DFT (r2SCAN) predicts that TiIrGe (space group P-6m2) has an E_f of -0.8 eV per atom.

DFT (r2SCAN) gives PrMg2Cu9 (space group No. 194) a 450 nm reflectance of 59 %, a 550 nm reflectance of 63 %, a 633 nm reflectance of 76 % and a 650 nm reflectance of 77 %.

DFT (r2SCAN) gives Mg2Ge3O8 (space group No. 12) a per-axis rms displacement of Mg atoms from equilibrium at 298 K of 0.075 Å, a per-axis rms displacement of Ge atoms from equilibrium at 298 K of 0.059 Å and a per-axis rms displacement of O atoms from equilibrium at 298 K of 0.069 Å.

r2SCAN+rVV10 predicts that La2AlTe (space group No. 63) has a mean Bader atomic volume of lanthanum of 26.5 Å3, a mean Bader atomic volume of aluminum of 33.1 Å3 and a mean Bader atomic volume of tellurium of 42.2 Å3.

r2SCAN+U+rVV10 predicts that Cs3TiCl6 (space group C2/c) has a shear modulus of elasticity of 8.4 GPa, a Young's modulus (Y) of 22.1 GPa, a Poisson's ratio (μ) of 0.31, a ρ_calc of 3.41 g/cc, a bulk modulus of elasticity of 19.4 GPa and a universal anisotropy of 0.17.

r2SCAN+rVV10 shifted to the HSE06 gap predicts that Tl2HfSb2O6 (space group C2/m) has a long-wavelength limit of the optical refractive index n∞ of 2.41, a high-frequency dielectric constant ε∞ of 5.78, a RI at 589 nm of 2.60, a long-wavelength Δn of 0.274, a birefringence Δn at 589 nm of 0.453 and a threshold energy for direct absorption of 1 per micrometer of 1.92 eV.

DFT (r2SCAN) predicts that Y2PtGe6 (space group No. 38) has a 450 nm reflectance of 54 %, a 550 nm reflectance of 57 %, a 633 nm reflectance of 59 % and a 650 nm reflectance of 58 %.

DFT (r2SCAN) gives SrCaGaGeN (space group No. 11) (absolute temperature 600 K) a median free path of the heat carriers of 17 nm, a thermal-conductivity-weighted median phonon group velocity of 2.6 km/s and a median relaxation time τ of the heat carriers of 5.4 ps.

BLYP predicts that Na2LiI3Br6 (space group C2/m) has an E_f of -0.9 eV per atom.

DFT (PBEsol) gives Sr4CaCu (space group No. 123) a lowest ω_opt(Γ) (< 0 if imaginary) of 39.78 cm^-1.

DFT (r2SCAN) predicts that Al2CrS4 (space group I-4) has a maximum local spin magnetic moment μ_spin within a sphere of 3.36 μB.

DFT (PBEsol) predicts that MgRuCuZn (space group No. 47) (+3.6% isotropic strain within the (001) plane) has a DOS within ~0.2 eV of EF of 0.536 states/eV per atom, an average Fermi velocity of 3.661 10⁵ m/s, a strain energy per atom of 23.79 meV per atom and a mean in-plane stress σ∥ (positive = tensile) of 7.336 GPa.

DFT (r2SCAN) predicts that CaCrGe3 (space group No. 194) has a Ge–Ge nearest-neighbor distance of 2.52 Å, a Cr–Ge nearest-neighbor distance of 2.54 Å and a Ca–Ge nearest-neighbor distance of 3.09 Å.

DFT (r2SCAN) gives LaYSc2Se4 (space group P2/m) a ρ × λ (worst axis) of 13.3 ×10⁻¹⁶ Ω m².

DFT (r2SCAN) predicts that Y4ScAl5 (space group No. 123) has an Im ε_inter at ħω = 0.5 eV of 14, an Im ε_inter at ħω = 0.75 eV of 16, an Im ε_inter at ħω = 1 eV of 20, an Im ε_inter at ħω = 1.25 eV of 28, an Im ε_inter at ħω = 1.5 eV of 36 and an Im ε_inter at ħω = 2 eV of 31.

r2SCAN+U gives Cu2Mn2O7 (space group No. 43) a Cu atomic magnetic moment μ(Cu) of -0.66 μB and a Mn atomic magnetic moment μ(Mn) of 1.55 μB.